Calculated properties

r2SCAN+rVV10 run on monoclinic KCd₂SbBr₈ (P2/m) finished: shortest Cd–Br distance = 2.73 angstrom, shortest Sb–Br distance = 2.79 angstrom, shortest K–Br distance = 3.08 angstrom
r2SCAN+rVV10 run on rhombohedral Y₂BiAs (R3̄m) finished: shortest Y–As distance = 2.93 angstrom, shortest Y–Bi distance = 3.11 angstrom
r2SCAN+rVV10 run on monoclinic AgBi₂O₃F (P2₁/m) finished: shortest Ag–O distance = 2.13 angstrom, shortest Bi–O distance = 2.13 angstrom, shortest Bi–F distance = 2.45 angstrom
r2SCAN+rVV10 run on triclinic C₂₀H₂₂Cl₂N₂O₆PdS₂ (P1̄) finished: shortest H–C distance = 1.08 angstrom, shortest C–O distance = 1.23 angstrom, shortest N–O distance = 1.23 angstrom, NN C–C separation = 1.38 angstrom, shortest C–S distance = 1.78 angstrom, shortest Pd–C distance = 2.13 angstrom